Simulation summary

PBEsol gives VMoC2 (space group P-3m1, #164) a mean atomic volume of 9.7 Å3/atom.